We ran r2SCAN with HSE06 band edges on N on O's site in beta-SbO2 (C2/c) (site 8f at 0.09 0.09 0.97) and found that its zero-phonon line energy E_ZPL for capture of an electron by the defect with charge 0 is 2.30 eV and its average phonon energy for electron capture in charge state 0 is 48 meV.